tetragonal Sc2RhIn (P4/mmm, tetragonal) by isotropic Eliashberg theory in r²SCAN => r2SCAN-based isotropic Migdal–Eliashberg critical temperature corrected for spin-orbit interaction where applicable 1.9 K
Ti4NbC3N2 (C2/m) by isotropic Eliashberg theory in r²SCAN => r2SCAN-based isotropic Migdal–Eliashberg critical temperature corrected for spin-orbit interaction where applicable 3.8 K
ZrAs (Fm-3m), spin-orbit: if heavy by isotropic Eliashberg theory in r²SCAN => r2SCAN-based isotropic Migdal–Eliashberg critical temperature corrected for spin-orbit interaction where applicable 7.1 K
monoclinic LiSn4Se5 (C2/m, monoclinic), spin-orbit: if heavy by Eliashberg theory (on r²SCAN's linear response, with PBEsol's spin-orbit correction) => r2SCAN-based isotropic Migdal–Eliashberg critical temperature corrected for spin-orbit interaction where applicable 5.4 K, anisotropic Migdal–Eliashberg critical temperature Tc (r²SCAN, SOC-corrected where applicable) 5.6 K, electron-phonon coupling constant λ 0.95, logarithmic average phonon frequency ω_log 8.8 meV, Sommerfeld constant from r2SCAN with any spin-orbit coupling correction included 14.57 mJ/(mol K²), defect-free London length λL calculated with r2SCAN, including the spin-orbit correction if any 103 nm